DFT results

r²SCAN+rVV10 run on C8H12N8O5 (#2) finished: electrons per atom (filled shells, N 2p) = 3.9, band centre from the valence band top (filled shells, N 2p) = -4.82 eV
LDA run on TlCaO6Br (#149) finished: lowest optical phonon at the zone centre (negative if imaginary) = 14.08 cm⁻¹
r²SCAN+U run on NbMn7Ba24O40 (#119) (remark: the magnetic order is undecided) finished: largest atomic moment = 2.80 μB, magnetisation = 0.04 T, size of the spin polarisation at Fermi level = 100 %, lead of parallel spins over the best other order = -2 meV per magnetic atom
PET-OMAD-S+D3(BJ) (machine-learned potential) run on Bi3S3O2 (#139), +3% uniaxial strain along [100], other dimensions held finished: lowest optical phonon at the zone centre (negative if imaginary) = 11.56 cm⁻¹